Simulation summary

crystal & symmetry & method & result \\
\hline
Ba₃FeSb₂O₉ & C2/m & r²SCAN+U & cell volume (Z = 2) 415.5 Å³ \\
LuRu₂GeSi & I4mm & DFT-PBEsol & unit-cell volume (Z = 2) 164.3 Å³ \\
Tl₂VCl₅Br & I4mm & DFT-r2SCAN & volume of the unit cell 477.8 Å³; number of atoms in the cell 18 \\
Fe₃Pd₄Ni₂Si₃ & P3̄m1 & MACE-MPA-0 (machine-learned potential) & unit cell volume (12 atoms) 156.0 Å³; volume per atom 13.00 Å³ \\
BaIn₆Ga₂ & P4/mmm & DFT-r2SCAN & unit-cell volume (Z = 1) 237.0 Å³ \\
KNa₂TlBrCl₃ & Pm & DFT-r2SCAN & unit cell volume (Z = 1) 223.9 Å³; volume per atom 27.98 Å³ \\
Au7Zn2Ga2 & Imm2 & DFT-PBEsol & volume of the conventional unit cell 361.7 Å³; number of atoms in the cell 22 \\
SiO2 & P-3m1 & rVV10 & unit cell volume 29.07 Å³; number of formula units Z 1; volume per atom 9.690 Å³ \\
Mn₆FeGaN₂ & Fm3̄m & MACE-MPA-0 (machine-learned potential) & volume of the unit cell (40 atoms) 425.8 Å³; volume per atom 10.64 Å³ \\
Ru₁₁Rh & Amm2 & r²SCAN+D3(BJ) & unit-cell volume (Z = 2) 320.8 Å³ \\
Mg₂ScSn & P4/mmm & r²SCAN+SOC & unit cell volume 86.63 Å³; number of atoms in the cell 4; volume per atom 21.66 Å³ \\
V₅MnSi₂ & P4̄m2 & DFT-PBEsol & unit cell volume 96.83 Å³; number of formula units Z 1 \\